DFT results

Calculations on hexagonal Hf3Zr3PdBi2 (P-62m) (pair: Hf Zr) with a learned potential, in random cells that it relaxed and DFT didn't yield an ordering energy by a learned potential, in cells that it relaxed and DFT didn't of 38 meV per atom.